{"formula": "tetragonal La2MnO2Se2", "sg": "#115", "xc": "r2SCAN", "TN [K]": 159, "magnetic transition temperature (MFA) [K]": 416, "Curie–Weiss temperature [K]": -454, "magnon bandwidth W [meV]": 44, "largest spin-wave velocity [km s⁻¹]": 18}
{"formula": "C24H20Cl2CuN4O4", "sg": "P-1", "xc": "r2SCAN+rVV10", "E above hull [meV/atom]": 267, "cohesive energy per atom [eV atom⁻¹]": 5.06, "D_calc [g/cc]": 1.78}
{"formula": "cubic Ti2CrIr (110) surface", "sg": "#225", "case": "4.3 Å thick", "xc": "PBEsol", "workfunction [eV]": 4.36}
{"formula": "cubic UV2", "sg": "#227", "case": "+4.5% axial strain in the [001] direction", "xc": "HSE06", "mean atomic volume [Å3/atom]": 16.0}
{"formula": "cubic NbCo4Au", "sg": "#216", "xc": "r2SCAN", "Im ε_inter at ħω = 3 eV": 17, "Im ε_inter at ħω = 5 eV": 9.3}
{"formula": "BN", "sg": "F-43m", "xc": "PBE+D3", "calculated bandgap energy [eV]": 4.48, "experiment": "band gap 6.0 eV (cubic (zincblende), indirect)"}
{"formula": "LaGaOSe2", "sg": "Pca21", "case": "(010) surface, ending in Se over Ga, from the bulk band edges", "xc": "HSE06", "valence band maximum below the vacuum level [eV]": 7.29}
{"formula": "C5H2S4", "sg": "P212121", "xc": "r2SCAN+rVV10", "E above hull [meV/atom]": 247, "cohesive energy per atom [eV atom⁻¹]": 4.86, "D_calc [g/cc]": 1.89}